Computed values

| formula | symmetry | method | result |
|---|---|---|---|
| CuMoO$_4$ | P$\bar{1}$ | r2SCAN+U | mean Bader basin volume (Cu) 9.3 Å³; mean Bader basin volume (Mo) 9.5 Å³; mean Bader basin volume (O) 14.1 Å³ |
| scheelite-type KReO$_4$ | - | r2SCAN | field gradient Vzz (K) -0.81 ×10²¹ V/m²; field gradient's asymmetry (K) 0.00; quadrupole coupling size (K) 1.19 MHz; highest NQR line (K) 0.593 MHz; field gradient Vzz (Re) 3.85 ×10²¹ V/m²; field gradient's asymmetry (Re) 0.00 |
| LiAg$_2$TlSe$_2$ | P$\bar{3}$m1 | GAM | volume 27 Å³ per atom |
| YThAl$_6$ | P$\bar{6}$m2 | r2SCAN | permittivity at 633 nm (ε1) -3.6; permittivity at 633 nm (ε2) 39 |